Laboratory data

Researchers measured NpSn3 (for Np) and found that its ordered moment is 0.28 μB.